When TaNbAsP [#25] is calculated with WC, the unit cell volume is 131.4 Å³, the number of formula units Z is 2 and the volume per atom is 16.42 Å³.